DFT results

Formula; Symmetry; Method; Remark; Result
ferrous sulfide; P-6m2; MS1; "not the ground state; doubtful"; "volume of the unit cell 30.73 Å³; number of formula units Z 1"
Sr4ScO5; R-3m; r²SCAN; -; "volume of the unit cell (hexagonal axes) 1997 Å³; number of atoms in the cell 120; volume per atom 16.64 Å³"
BiSbS3; P2_1/m; r²SCAN; -; volume of the unit cell (Z = 2) 296.9 Å³
BaSbF5; Pbcm; r²SCAN; -; "unit cell volume 491.4 Å³; number of atoms in the cell 28; volume per atom 17.55 Å³"
Pt4GeSi3; Pm; LDA; -; "unit cell volume 120.6 Å³; number of formula units Z 1; volume per atom 15.07 Å³"
CdCoO2; P-4m2; PBEsol; not the ground state; "unit cell volume 53.71 Å³; number of formula units Z 1"
La2CdHgSi2; C2; PBEsol; -; "unit-cell volume (12 atoms) 290.4 Å³; volume per atom 24.20 Å³"
Y4BiTe3; Cmmm; LDA; -; "unit cell volume (16 atoms) 447.1 Å³; volume per atom 27.94 Å³"